Ti2Cu3Al in Cmmm / PBEsol+SOC (remark: another spin order may be lower) / magnetic moment per formula unit: 1.25 μB
Gd2MoO5 in P2/m / DFT (r2SCAN) (remark: the magnetic order is undecided) / magnetic moment: 0.00 μB per formula unit
AlPS4 (aluminum thiophosphate) in I222 / r2SCAN+rVV10 / magnetic moment per formula unit: 0.00 μB
Nb5Ga3B in P6_3/mcm / DFT (r2SCAN) / net moment: 0.00 μB/formula unit
LiRuF6 in R-3 / HISS (remark: other calculations of this phase find no net moment) / magnetic moment: 3.00 μB per formula unit
Na3NiGe3 in Cmcm / DFT (LDA) / magnetic moment: 0.00 μB per formula unit
Pr2Lu4O9 in Cm / DFT (r2SCAN) (remark: 4f moments left out) / total magnetic moment: 0.00 μB/formula unit
MnCo3C in Pm-3m / DFT (r2SCAN) / magnetic moment: 7.69 μB per formula unit
Ti2ZnB2 in P-6m2 / DFT (r2SCAN) / magnetic moment: 0.00 μB per formula unit
BaBe2Cl6 in P-1 / r2SCAN+rVV10 / total spin moment: 0.00 μB/formula unit
Cd3AsI3 in Pmm2 / r2SCAN+rVV10 / net magnetic moment: 0.00 μB per formula unit
ScHf2Sb in I-4 / DFT (r2SCAN) / net moment: 0.00 μB per formula unit
Na2AgBiBr6 in R3 / r2SCAN+rVV10 / net moment: 0.00 μB/formula unit
RbSrBi in Pnma / r2SCAN+rVV10 / total magnetic moment: 0.00 μB per formula unit
AuScS2 in P63/mmc / r2SCAN+rVV10 / magnetic moment: 0.00 μB/formula unit
HfOBr2 in Immm / DFT (r2SCAN) / magnetic moment: 0.00 μB/formula unit
ThZn2 in P6/mmm / r2SCAN+rVV10 / total magnetic moment per formula unit: 0.00 μB
AuCuFe2O4 in P-6m2 / DFT (PBEsol) (remark: doubtful: it relaxed to a cell whose proportions differ from the given one's by over 8%; another spin order may be lower) / total magnetic moment: 2.05 μB/formula unit
KIr2Ge2 in I4/mmm / DFT (r2SCAN) / total magnetic moment per formula unit: 0.00 μB
Ba3O(CO4) in I4/mcm / DFT (r2SCAN) / net moment: 0.00 μB/formula unit
PdHf2S6 in P-3m1 / DFT (r2SCAN) / total spin moment: 0.00 μB/formula unit
Ca2CrNbO6 in P21/c / DFT (PBEsol) (remark: not the ground state) / total spin moment per formula unit: 3.0 μB
Nb3Si2 in P4/mbm / DFT (r2SCAN) / magnetic moment: 0.00 μB/formula unit
Ba2OsInO6 in Fm-3m / PBEsol+SOC (remark: not the ground state) / magnetic moment: 2.69 μB/formula unit